Within HSE06+MBD-FI (on r²SCAN+rVV10's structures), sudovikovite (PtSe2) (scheme: MBD-FI, parts: layers) is found to have an exfoliation energy in HSE06+MBD-FI of 17.2 meV/Å².